DFT results

Task: estimate the PBEsol+DMFT result for Al₄Fe₅Pb (No. 123).
Answer: electronic heat capacity coefficient γ 88.14 mJ/(mol K²)

Task: estimate the DFT-r2SCAN result for Ba₂Ge₆Sr (No. 71).
Answer: energy above hull 85 meV/atom, cohesive energy 3.76 eV/atom, states at Fermi level 0.29 per eV per atom, unenhanced Sommerfeld coefficient 6.12 mJ/(mol K²) and density 4.81 g/cm³

Q: What does r²SCAN+rVV10 give for Nd₂S₂Te (No. 164)?
A: The isochoric heat capacity (50 K) is 46.5 J/(mol K), the isochoric heat capacity (100 K) is 83.0 J/(mol K), the isochoric heat capacity (200 K) is 110.0 J/(mol K), the isochoric heat capacity (298 K) is 117.5 J/(mol K), the isochoric heat capacity (600 K) is 123.0 J/(mol K) and the isochoric heat capacity (1000 K) is 124.0 J/(mol K).

Q: What does DFT-r2SCAN give for As₄La₃Rh₇ (No. 12)?
A: The energy above hull is 54 meV/atom, the cohesive energy is 5.32 eV/atom, the states at Fermi level is 0.64 per eV per atom, the unenhanced Sommerfeld coefficient is 21.0 mJ/(mol K²) and the density is 9.42 g/cm³.

Q: What does DFT-r2SCAN give for Ca₃MnN₃ (No. 63)?
A: The vibrational entropy (50 K) is 5.6 J/(mol K), the vibrational entropy (100 K) is 30.8 J/(mol K), the vibrational entropy (200 K) is 92.4 J/(mol K), the vibrational entropy (298 K) is 144.2 J/(mol K), the vibrational entropy (600 K) is 252.0 J/(mol K) and the vibrational entropy (1000 K) is 337.4 J/(mol K).

Q: What does r²SCAN+rVV10 give for C10H8O6Zn (C2/c)?
A: The vibrational entropy (50 K) is 35 J/(mol K), the vibrational entropy (100 K) is 90 J/(mol K), the vibrational entropy (200 K) is 195 J/(mol K), the vibrational entropy (298 K) is 285 J/(mol K), the vibrational entropy (600 K) is 518 J/(mol K) and the vibrational entropy (1000 K) is 750 J/(mol K).

Task: estimate the PBEsol+DMFT result for NbCo2B2 (Fmmm).
Answer: electronic heat capacity coefficient γ 8.810 mJ/(mol K²)

Q: What does DFT-r2SCAN give for K₂NpO₆Pt (No. 139)?
A: The energy above hull is 115 meV/atom, the cohesive energy is 4.86 eV/atom, the states at Fermi level is 0.41 per eV per atom, the unenhanced Sommerfeld coefficient is 9.7 mJ/(mol K²), the density is 6.29 g/cm³ and the formation energy with spin-orbit coupling is -2.029 eV/atom.